Computed values

| crystal | space group | method | result |
|---|---|---|---|
| LaAuO$_2$ | R$\bar{3}$m, #166 | r²SCANh | cell volume (hexagonal axes, 12 atoms) 231.8 Å³ |
| Ti3AuIn2 | P4/mmm | rMS-RPBEl | conventional cell volume (6 atoms) 109.8 Å³ |
| LiMgCl$_3$ | P$\bar{3}$1m, #162 | r²SCAN+rVV10 | unit cell volume (10 atoms) 222.8 Å³ |
| Gd2Co7-type La$_2$Ni$_7$ | - | PBEsol | volume of the unit cell (hexagonal axes, 54 atoms) 772.6 Å³ |